Calculated properties

Compound; Space group; Case; Method; Electron effective mass [m0]
Mg4CdZnS6; P2/m; at 4 GPa; optB88-vdW; 0.30